First-principles data

We ran r2SCAN+U+rVV10 on KFe2I8 (#12) and found that its formation enthalpy is -0.41 eV atom⁻¹.
We ran r²SCAN on Y4Ni2InGe4 (#12) and found that its abs(CQ) for In is 158 MHz and its highest In NQR frequency is 25.9 MHz.
We ran r2SCAN+rVV10 with HSE06 band edges on the 2D heterostructure HfSSe/SnS (remark: this method failed a lab check: barrier for holes) and found that its valence band offset of SnS with respect to HfSSe is 0.897 eV.
When BaCaZnS3 (#63) is calculated with r²SCAN, the energy above hull (E_hull) is 23 meV atom⁻¹, the cohesive energy per atom is 4.35 eV atom⁻¹ and the ρ is 3.81 g/cm^3.
When Zr2NiAl3 (R-3m) is calculated with r²SCAN, the 11 component of the elastic stiffness tensor in Voigt notation is 253 GPa, the 12 component of the elastic stiffness tensor in Voigt notation is 68.1 GPa, the 13 component of the elastic stiffness tensor in Voigt notation is 69.9 GPa, the 33 component of the elastic stiffness tensor in Voigt notation is 259 GPa, the 44 component of the elastic stiffness tensor in Voigt notation is 98.6 GPa and the 14 component of the elastic stiffness tensor in Voigt notation is -4.0 GPa.
We ran r²SCAN on Sr3Zn2Ge3 (#63) and found that its formation enthalpy is -0.57 eV atom⁻¹.
When La2Ni3IrGe4 (#99) is calculated with r²SCAN, the CIE L* is 75, the CIELAB a* is 0.00, the CIELAB b* (+ yellow, − blue) is 11 and the chroma in the CIE L*a*b* colour space is 11.
We ran r2SCAN+U on SrMnCr2O8 (P-3m1) and found that its dE_g/dP is -63.1 meV/GPa, its theoretical dE_g/d ln V is 4.14 eV, its theoretical volume deformation potential of the minimum direct band gap is 4.14 eV, its volume scaling exponent of the magnetic moment is -0.10 and its bulk modulus B is 65.6 GPa.
We ran r²SCAN on Y5AsSe4 (Immm) and found that its bulk elastic modulus is 84 GPa.
We ran r²SCAN on SrSc4Pd5 (P4/mmm) and found that its DOS at EF is 0.54 per eV per atom.
We ran r2SCAN+rVV10 on Rb5AgO2(CO3) (#25) and found that its V/N is 23.9 Å³ per atom.
We ran PET-OMat-S+D3(BJ) (machine-learned potential) on H2AlBr5 (P1) and found that its lowest zone-centre optic mode frequency (negative when imaginary) is 30.01 cm-1.
We ran HSE06+D3(BJ) on Y3N2 (#166) and found that its lowest zone-centre optic mode frequency (negative when imaginary) is 96.49 cm-1.
We ran r2SCAN with HSE06 band edges on Al vacancy in BaAl(BO3)F2 (P-62c) and found that its number of unpaired electrons in the +2 charge state is 1, its number of unpaired electrons in the +1 charge state is 0.00, its number of unpaired electrons in the 0 charge state is 3, its number of unpaired electrons in the -1 charge state is 2, its number of unpaired electrons in the -2 charge state is 1 and its number of unpaired electrons in the -3 charge state is 0.00.
When BaLaAuTe3 (#63) is calculated with r2SCAN+rVV10, the dE_g/dP is -38.0 meV/GPa, the theoretical dE_g/d ln V is 1.48 eV, the theoretical volume deformation potential of the minimum direct band gap is 0.79 eV and the bulk modulus B is 38.8 GPa.
When Y2Ga2Al (Immm) is calculated with r²SCAN, the NN Ga–Ga separation is 2.61 angstrom, the nearest-neighbour Ga–Al distance is 2.62 angstrom and the nearest-neighbour Y–Ga distance is 3.09 angstrom.